Computed values

[r²SCAN+U] CaVTeO6 in P-31c: unit cell volume (18 atoms) = 228.2 Å³
[MACE-MPA-0 (machine-learned potential)] K2Y2Si2SeS7 in P1: volume of the unit cell = 364.9 Å³, number of formula units Z = 1